First-principles data

Crystal; Space group; Method; Result
cubic Mo6ZnSi; Pm-3; DFT-PBEsol; unit-cell volume (8 atoms) 116.1 Å³
HfZr; Pmma; DFT (r2SCAN); "volume of the unit cell 91.68 Å³; number of atoms in the cell 4"
orthorhombic Ca5Rh; Pnma; DFT (r2SCAN); "unit-cell volume 824.9 Å³; number of atoms in the cell 24"
trigonal Nb2AuC; P-3m1; DFT (r2SCAN); volume of the conventional unit cell (8 atoms) 120.8 Å³
monoclinic ordered Si0.5Ge2.5N4; Pm; SevenNet-0 (machine-learned potential); unit cell volume (14 atoms) 172.5 Å³
orthorhombic InAl2Sb3; Imm2; DFT-PBE; "unit cell volume (12 atoms) 387.1 Å³; volume per atom 32.26 Å³"
hexagonal Sc2PtAl3; P63/mmc; DFT (r2SCAN); "cell volume 206.9 Å³; number of atoms in the cell 12; volume per atom 17.24 Å³"
monoclinic BiS2; C2/m; r²SCAN+D4; conventional cell volume (24 atoms) 581.5 Å³
cubic BAs; -; r²SCAN+rVV10; "unit cell volume 108.8 Å³; number of formula units Z 4"
tetragonal Sn2ZrTiO6; P4/mmm; SevenNet-l3i5 (machine-learned potential); "unit cell volume 136.4 Å³; number of formula units Z 1"
CsHg4P2As; P4/mmm; DFT-PBEsol; "unit cell volume (8 atoms) 208.4 Å³; volume per atom 26.05 Å³"
PtPb2; Fm-3m; SCAN; volume of the conventional unit cell (12 atoms) 299.5 Å³
Pt6SiGe3; C2/m; DFT-PBE; "cell volume 324.9 Å³; number of formula units Z 2"
cubic TiCu2Zn; Fm-3m; DFT (r2SCAN); unit cell volume (Z = 4) 209.0 Å³
rhombohedral In(OH)3; R-3; DFT (r2SCAN); unit-cell volume (hexagonal axes, Z = 12) 761.9 Å³
CdMg3SeTe3; Pmm2; PET-MAD-S 1.6 (machine-learned potential); "unit cell volume 258.0 Å³; number of formula units Z 1"
stannite Cu2CdSiTe4; I-42m; DFT (LDA); "unit-cell volume (16 atoms) 433.2 Å³; volume per atom 27.08 Å³"
InGa3SbAs3; P1; PET-OMat-S (machine-learned potential); "unit cell volume 428.2 Å³; number of atoms in the cell 16"
tetragonal MgSc2CSn; P4/mmm; BLYP; "cell volume V (Z = 1) 94.73 Å³; volume per atom 18.95 Å³"
orthorhombic SrZnInGe2; Imm2; hybrid DFT (HSE06); volume of the conventional unit cell (Z = 2) 232.6 Å³
cubic NaNbO3; Pm-3m; DFT-PBE; "unit cell volume 62.75 Å³; number of formula units Z 1"
monoclinic CuMn3(PO4)4; Pm; r²SCAN+U; "unit cell volume 267.4 Å³; number of formula units Z 1"
tetragonal CsBaFe4As4; P4/mmm; DFT (r2SCAN); "cell volume V 229.2 Å³; number of atoms in the cell 10"
KHSO4; P212121; r²SCAN+rVV10; cell volume V (Z = 4) 366.5 Å³